First-principles data

* triclinic C11H9FN2O5 (P-1): r²SCAN+rVV10 shifted to the HSE06 gap photon energy at which the direct absorption coefficient reaches 1 μm⁻¹ 4.11 eV, calculated absorption onset energy minus bandgap 0.01 eV, photon energy at which the direct absorption coefficient reaches 10 μm⁻¹ 4.11 eV, direct contribution to the absorption coefficient at 589 nm 0.00 per μm, theoretical maximum power conversion efficiency of a 0.5 μm thick solar cell from direct absorption 0.0 %